At the r2SCAN level, HfTi$_2$TaNb$_2$N$_6$ (Pmm2) shows a unit cell volume (12 atoms) of 126.2 Å³. According to r2SCAN, V$_2$FePd$_6$ (Fmmm) has a unit cell volume of 518.4 Å³ and a number of formula units Z of 4. At the PET-OMAD-S+D3(BJ) (machine-learned potential) level, Mg$_4$Si$_3$GeN$_8$ (P1) shows a unit cell volume of 171.4 Å³, a number of atoms in the cell of 16 and a volume per atom of 10.72 Å³. According to SevenNet-l3i5 (machine-learned potential), SrNi3 (R-3m) has a cell volume V (hexagonal axes) of 563.1 Å³ and a number of atoms in the cell of 36. At the r2SCAN level, Hf$_4$MoZn$_3$ (P4/mmm) shows a unit-cell volume of 143.7 Å³ and a number of formula units Z of 1. According to MACE-MPA-0 (machine-learned potential), CaCo$_2$SnO$_6$ (R32) has a volume of the unit cell (hexagonal axes, Z = 3) of 319.7 Å³. According to PET-OMAD-S (machine-learned potential), silver (Ag) has a cell volume V (4 atoms) of 66.40 Å³ and a volume per atom of 16.60 Å³. According to PBEsol, LuScN2 (R3m) has a cell volume (hexagonal axes) of 578.8 Å³ and a number of formula units Z of 12. At the r2SCAN+rVV10 level, CsTaS3 (P212121) shows a volume of the conventional unit cell of 555.2 Å³ and a number of formula units Z of 4. At the PBEsol level, HfRu$_2$NiSi$_4$ (Pm) shows a cell volume (Z = 1) of 112.9 Å³ and a volume per atom of 14.11 Å³. At the vdW-DF2 level, ErSi2 (P6/mmm) shows a unit-cell volume of 60.45 Å³ and a number of atoms in the cell of 3. According to r2SCAN, Sr$_6$Au$_2$N$_3$Cl (P$\bar{3}$m1) has a unit-cell volume of 286.0 Å³, a number of formula units Z of 1 and a volume per atom of 23.83 Å³. According to PET-OMat-S (machine-learned potential), V2Mn3Al (P4/mmm) has a cell volume V of 73.21 Å³, a number of formula units Z of 1 and a volume per atom of 12.20 Å³. At the r2SCAN+U level, Mo$_2$O$_4$(PO$_4$) (P2$_1$2$_1$2$_1$) shows a unit cell volume (44 atoms) of 601.9 Å³. According to HSE06, Mg$_6$Se$_2$STe$_3$ (P31m) has a unit-cell volume (Z = 1) of 348.9 Å³. At the r2SCAN+rVV10 level, LaCoCu2 (R3m) shows a conventional cell volume (hexagonal axes, 12 atoms) of 212.2 Å³ and a volume per atom of 17.68 Å³.